Simulation summary

SrLa3Al8 in P3m1, trigonal
functional: TM
volume of the unit cell (12 atoms): 265.8 Å³

In4GaP3Sb2 in Imm2
functional: r2SCAN
conventional cell volume: 561.5 Å³
number of formula units Z: 2

Li2SnTeO6 in R3, rhombohedral
functional: HSE06
unit cell volume (hexagonal axes): 308.1 Å³
number of atoms in the cell: 30
volume per atom: 10.27 Å³

Sr4Mn3O10 in Cmce, orthorhombic
functional: r²SCAN+U
unit cell volume: 856.1 Å³
number of formula units Z: 4